DFT results

| formula | space group | case | theory | remark | result |
|---|---|---|---|---|---|
| C14H13IN2O5 | Cc, #9 | - | DFT-HSE06 | - | calculated direct gap E_g^dir 4.04 eV; calculated band gap including spin-orbit coupling 3.97 eV; calculated min. direct gap (incl. SOC) 3.98 eV |
| AsP2Sb | R3m, #160 | 121Sb Mössbauer spectrum | r2SCAN+rVV10 | - | Sb Mössbauer isomer shift with respect to InSb -2.54 mm/s; e²qQ for Sb 7.00 mm/s; antimony electric field gradient (V_zz) -16.0 ×10²¹ V/m²; asymmetry parameter of the electric field gradient at Sb 0.00 |
| BaO6SeSn | P312, #149 | - | SevenNet-0+D3(BJ) (machine-learned potential) | - | elastic stiffness c44 35.36 GPa; isotropic Poisson ratio (VRH) 0.318; longitudinal wave velocity of the polycrystalline aggregate 5.184 km/s; transverse acoustic velocity v_T in polycrystalline form 2.677 km/s; Debye temperature derived from elastic moduli 360.3 K |
| MoTa2W4 | R-3m, #166 | +0.8% uniaxial strain along [0001] | DFT-r2SCAN | - | average lateral strain -0.265 % |
| Cu14NiRh | Amm2, #38 | - | DFT-r2SCAN | - | smallest copper–copper separation d_min 2.51 Å; Ni–Cu nearest-neighbor distance 2.51 Å; Rh–Cu nearest-neighbor distance 2.53 Å |
| ordered CsTa0.75Nb0.25O3 | Im-3m, #229 | - | DFT-r2SCAN | - | mean atomic volume 14.0 Å³/atom |
| CuInSnS4 | Imma | at 300 K | DFT-r2SCAN | - | a-axis lattice thermal conductivity 4.5 W/mK; b-direction phonon thermal conductivity k_ph 3.2 W/mK; lattice thermal conductivity along [001] 4.1 W/mK |
| InSbS3 | Cmc21 | - | MACE-MPA-0+D3(BJ) (machine-learned potential) | - | wavenumber of the lowest-lying optical phonon at the Brillouin zone centre (negative if imaginary) 23.77 cm-1 |
| ordered SrIn0.5Ga1.5 | Fmmm, #69 | - | DFT-r2SCAN | - | optical dielectric constant (real part, 633 nm) -2.6; imaginary part of the relative permittivity at 633 nm 17 |
| In8Sr | I4/mmm, #139 | neutral interstitial strontium (Sr_i), 27-atom cell | DFT-PBEsol | doubtful: the cells may differ in a second way, such as a distortion that only some of them made, so their differences needn't come from the stated change | average DOS within approximately ±0.4 eV of the Fermi level 0.445 states/eV per atom |
| YAgSn | - | (10-10) film, about 8 Å thick, with Zn for the outermost Ag | DFT-r2SCAN | - | average DOS within approximately ±0.2 eV of the Fermi level 0.653 states/eV per atom |
| Co3(BO3)2 | Pnnm | at 300 K | r2SCAN+U | - | a-axis lattice thermal conductivity 7.2 W/mK; b-direction phonon thermal conductivity k_ph 6.3 W/mK; lattice thermal conductivity along [001] 6.7 W/mK |
| δ-GaSe | P63mc, #186 | hydrogen interstitial (H_i) | r2SCAN+rVV10 with HSE06 band edges | - | ZPL (h⁺ capture at q = 0) 1.07 eV; relaxation energy for hole capture in charge state 0 0.97 eV |
| Li6Nb2O11Sr3 | Pmma, #51 | at 300 K | DFT-r2SCAN | - | phonon thermal conductivity in the a direction inside one 100 nm grain 2.2 W/mK; intragrain lattice thermal conductivity along b for a grain size of 100 nm 1.9 W/mK; lattice thermal conductivity along the c axis within a single 100 nm grain 1.8 W/mK |
| CoIrNbRu | F-43m, #216 | - | DFT-r2SCAN | - | mean atomic volume 14.5 Å³/atom |
| CsGdS2 | R-3m | Rb substituting for Cs, 1 in 7 | DFT-PBEsol | - | cell spin magnetic moment 49 μ_B; largest atomic spin magnetic moment 6.927 μ_B |
| CsScP2Se4S3 | C2 | - | r2SCAN+rVV10 | - | VB1–VB2 splitting 0.07 eV |
| BaLa2O4 | Fd-3m, #227 | holes | r2SCAN + spin-orbit coupling | - | peak thermoelectric power factor per relaxation time at 300 K 22 ×10¹⁰ W/(m K² s); peak thermoelectric power factor per relaxation time at 600 K 25 ×10¹⁰ W/(m K² s); peak thermoelectric power factor per relaxation time at 900 K 23 ×10¹⁰ W/(m K² s) |
| CoNiSi4 | P4/mmm, #123 | - | DFT-r2SCAN | - | product λ⟨ω²⟩ of EPC constant and mean square phonon frequency in r2SCAN, with any SOC correction 291 meV²; logarithmically averaged phonon energy ħω_log 29.3 meV |
| BeSe2Zn | Pmc21, #26 | - | DFT-r2SCAN | - | maximum squared thickness-shear coupling factor 0.0 %; maximum effective transverse piezoelectric stress constant of a clamped thin film 0.06 C/m2; maximum energy harvesting figure of merit 0.04 GPa |
| NOBrF4 | I4cm | at 3 GPa | rVV10 | - | mean atomic volume 13.6 Å³/atom |
| Cl4CsMnTl | P21/m, #11 | - | r2SCAN+U+rVV10 | - | size of the spin moment per manganese atom with spin-orbit interaction included 4.28 μ_B |
| As4Si2Sn | P-42m, #111 | at 600 K | DFT-r2SCAN | - | a-axis lattice thermal conductivity 6.5 W/mK; b-direction phonon thermal conductivity k_ph 6.5 W/mK; lattice thermal conductivity along [001] 4.0 W/mK |
| AsTaY | I4/mmm, #139 | +1.5% biaxial strain in the (001) plane | DFT-HSE06 | - | ΔE vs. the undeformed cell 7.818 meV atom⁻¹; direction-averaged in-plane stress σ_ip (positive for tension) 3.877 GPa |